PBE+D3(BJ) run on MgZnNBr (space group #160) finished: unit cell volume (hexagonal axes) = 178.2 Å³, number of formula units Z = 3
DFT (r2SCAN) run on PtIn6Ga2O8 (space group #225) finished: volume of the unit cell = 1009 Å³, number of atoms in the cell = 68, volume per atom = 14.84 Å³
DFT (PBEsol) run on TiIrSi2 (space group Pmc21) finished: unit cell volume = 111.2 Å³, number of formula units Z = 2
DFT (r2SCAN) run on Cu3In2 (space group #164) finished: unit-cell volume (Z = 1) = 83.10 Å³, volume per atom = 16.62 Å³
r²SCAN+D3(BJ) run on Bi2Ti2O7 (space group #12) (remark: doubtful: it relaxed to a cell whose proportions differ from the given one's by over 8%) finished: volume of the unit cell (Z = 2) = 308.0 Å³
PBE+D3(BJ) run on 1T-TiSe2 finished: unit-cell volume (3 atoms) = 61.36 Å³
DFT (PBEsol) run on Al3SiCP2N (space group #8) finished: cell volume V = 469.8 Å³, number of formula units Z = 4, volume per atom = 14.68 Å³
DFT (PBEsol) run on Mg2SSe (space group #166) finished: cell volume (hexagonal axes) = 225.1 Å³, number of formula units Z = 3
MS-B86bl run on GeSi3O8 (space group Pmmm) finished: volume of the unit cell = 100.1 Å³, number of formula units Z = 1, volume per atom = 8.339 Å³
DFT (r2SCAN) run on Er10Bi2Pt2Sn7Ge3O42 (space group #12) finished: conventional cell volume = 1605 Å³, number of atoms in the cell = 132
DFT (PBEsol) run on FeIr4Ge3 (space group #123) finished: unit cell volume = 112.0 Å³, number of formula units Z = 1
r²SCAN+U run on MgFeInO4 (space group #160) finished: unit cell volume (hexagonal axes, 21 atoms) = 248.2 Å³